Computed values

r2SCAN predicts that CaN₂Ta (R-3m, #166) has a lowest principal value of ρe-ph at 300 K from the r2SCAN functional of 52.00 μΩ·cm, a maximum-to-minimum directional resistivity ratio from the r²SCAN functional of 1.85, a r2SCAN electron-phonon resistivity at 77 K in the Ziman approximation of 10.25 μΩ·cm, a r2SCAN phonon-limited TCR at 300 K of 0.389 % per K, a Drude mean free time of electrons at 300 K from the r2SCAN functional of 2.8 fs and a ħω_p (r²SCAN) of 5.35 eV.
r2SCAN predicts that C₃Ta₄ (R3m, #160) has a lowest principal value of ρe-ph at 300 K from the r2SCAN functional of 57.68 μΩ·cm.